According to PET-OMat-S (machine-learned potential), tetragonal KMgAgTe2 (space group I-4m2, No. 119) has a unit cell volume of 317.0 Å³ and a number of atoms in the cell of 10.
According to PET-OMat-S (machine-learned potential), monoclinic Sc4GaN5 (space group C2/m, No. 12) has a volume of the conventional unit cell of 224.7 Å³, a number of atoms in the cell of 20 and a volume per atom of 11.23 Å³.
According to PET-MAD-S 1.6 (machine-learned potential), LiAgIn2Se3Te (space group P1) has a conventional cell volume (8 atoms) of 228.5 Å³ and a volume per atom of 28.57 Å³.
At the optB86b-vdW level, orthorhombic CaSnI4 (space group Pmma, No. 51) shows a unit cell volume (12 atoms) of 489.7 Å³.
At the DFT-PBEsol level, monoclinic Ru2PtCuAl2 (space group C2, No. 5) shows a unit cell volume of 162.4 Å³, a number of formula units Z of 2 and a volume per atom of 13.53 Å³.
At the r2SCAN+U level, orthorhombic Co2(TeO3)F2 (space group Pnma, No. 62) shows a cell volume of 402.9 Å³ and a number of atoms in the cell of 32.
At the DFT-HSE06 level, Ca3Nb4O12F2 (space group R-3m) shows a unit cell volume (hexagonal axes) of 844.8 Å³ and a number of atoms in the cell of 63.
According to PET-OMAD-S (machine-learned potential), In2PAs (space group P-4m2) has a unit cell volume of 214.3 Å³ and a number of formula units Z of 2.
According to DFT-r2SCAN, tetragonal TiRuAl2 (space group I-4m2, No. 119) has a cell volume V (8 atoms) of 114.5 Å³ and a volume per atom of 14.31 Å³.
At the PET-OMat-S (machine-learned potential) level, tetragonal YAg2Ga2 (space group I4/mmm, No. 139) shows a conventional cell volume (10 atoms) of 200.2 Å³.
According to MACE-MPA-0 (machine-learned potential), InSn (space group P-6m2) has a volume of the unit cell of 165.2 Å³ and a number of atoms in the cell of 6.
According to r2SCAN+rVV10, orthorhombic SbBN2 (space group Cmm2, No. 35) has a conventional cell volume (Z = 2) of 98.01 Å³.
According to DFT-r2SCAN, monoclinic CoRh2Se4 (space group C2/m, No. 12) has a unit-cell volume of 260.4 Å³ and a number of formula units Z of 2.
At the DFT-r2SCAN level, MgLu2O4 (space group Cmce) shows a unit-cell volume (28 atoms) of 330.3 Å³ and a volume per atom of 11.80 Å³.
At the MACE-MPA-0 (machine-learned potential) level, NaZnIrH6 (space group F-43m) shows a conventional cell volume of 305.4 Å³, a number of formula units Z of 4 and a volume per atom of 8.482 Å³.
At the MS2 level, tetragonal CaCdGa3 (space group I-4m2, No. 119) shows a unit cell volume (10 atoms) of 206.9 Å³.
At the PET-OMat-S (machine-learned potential) level, tetragonal PrAg2Ga2 (space group I4/mmm, No. 139) shows a volume of the conventional unit cell (Z = 2) of 210.6 Å³ and a volume per atom of 21.06 Å³.
At the DFT-r2SCAN level, monoclinic NaLa2RhO6 (space group P2_1/c, No. 14) shows a cell volume of 264.8 Å³ and a number of formula units Z of 2.
At the PET-OMAD-S (machine-learned potential) level, monoclinic Cd3Zn2S2Se3 (space group Cm, No. 8) shows a unit cell volume (20 atoms) of 485.7 Å³ and a volume per atom of 24.29 Å³.
According to DFT-PBE, tetragonal Li2NiBN (space group P4/nmm, No. 129) has a cell volume V of 88.90 Å³ and a number of atoms in the cell of 10.
According to MACE-MPA-0 (machine-learned potential), tetragonal Ti2Ta2NbRu5 (space group P4/mmm, No. 123) has a unit-cell volume (10 atoms) of 155.2 Å³.
At the DFT-PBEsol level, RuNiCuAl2 (space group I4mm) shows a unit cell volume of 123.2 Å³ and a number of formula units Z of 2.
According to PW91, KScPb2O6 (space group Amm2) has a volume of the conventional unit cell (Z = 2) of 330.1 Å³ and a volume per atom of 16.50 Å³.
At the PET-MAD-S 1.6+D3(BJ) (machine-learned potential) level, monoclinic WMoS4 (space group Cm, No. 8) shows a conventional cell volume of 213.4 Å³ and a number of formula units Z of 2.
According to DFT (LDA), hexagonal BaGa2O4 (space group P6_322, No. 182) has a volume of the conventional unit cell (14 atoms) of 213.4 Å³.
According to CAM-B3LYP, rocksalt CaO (space group Fm-3m, No. 225) has a unit cell volume of 111.4 Å³ and a number of atoms in the cell of 8.
According to DFT (LDA), orthorhombic NiB2 (space group Pmmn, No. 59) has a cell volume V of 45.54 Å³ and a number of formula units Z of 2.
At the DFT-r2SCAN level, AcCu3Tc4O12 (space group Im-3) shows a unit-cell volume (40 atoms) of 437.6 Å³.
According to MACE-MPA-0 (a learned potential that was trained on PBE), at its own relaxed structure and not DFT's, tetragonal RhSn2 (space group I4/mcm, No. 140) has a unit cell volume (12 atoms) of 241.6 Å³.
At the PBE+U level, rhombohedral NiCr3O7 (space group R-3, No. 148) shows a unit-cell volume (hexagonal axes, Z = 6) of 759.7 Å³.
According to DFT-HSE06, orthorhombic PtSn4 (space group Ccce, No. 68) has a volume of the unit cell (20 atoms) of 472.3 Å³.
According to DFT-PBE, cubic Co (space group Fm-3m, No. 225) has a unit cell volume (4 atoms) of 43.97 Å³.